Simulation summary

| compound | symmetry | functional | mean phonon frequency by HSE06 [cm⁻¹] | zero-point energy by HSE06 [meV per atom] | lowest phonon among the waves that double the cell (negative if imaginary) by HSE06 [cm⁻¹] | top of the phonon spectrum by HSE06 [cm⁻¹] | root-mean-square displacement of O along one axis at 0 K by HSE06 [Å] | mean force constant of O by HSE06 [N/m] |
|---|---|---|---|---|---|---|---|---|
| Cu3Mg2O6Sb | R-3c | harmonic phonons in HSE06 (as a correction to r²SCAN's) | 359 | 66.8 | 31 | 785 | 0.0515 | 250 |